Simulation summary

Q: What does LDA give for a neutral vanadium-on-Br antisite defect (next to 3 V) in a sheet of V<sub>2</sub>CdBr<sub>6</sub> (27-site supercell, all Δμ = 0 relative to the elemental phases) (remark: not the ground state; doubtful: it includes the strain energy of another functional's geometry)?
A: The formation energy is 5.8 eV.

Task: estimate the r²SCAN result for a neutral Zr-site vacancy (V<sub>Zr</sub>) (17-fold site) in Zr<sub>5</sub>Pb<sub>3</sub>P [P6<sub>3</sub>/mcm, No. 193] (36-site supercell, all Δμ = 0 relative to the elemental phases).
Answer: formation energy 2.6 eV

Q: What does r2SCAN+D3(BJ)-ATM+SOC give for a neutral Sr interstitial in Sr2Ga2Ge [C2/m] (30-atom cell, from the pure elements) (remark: doubtful: it includes the strain energy of another functional's geometry)?
A: The formation energy is 1.8 eV.

Task: estimate the optPBE-vdW result for a neutral As-site vacancy (V<sub>As</sub>) in Yb<sub>4</sub>Rh<sub>7</sub>As<sub>6</sub> [Im-3m, No. 229] (34-site supercell, all Δμ = 0 relative to the elemental phases) (remark: doubtful: it includes the strain energy of another functional's geometry).
Answer: formation energy 2.1 eV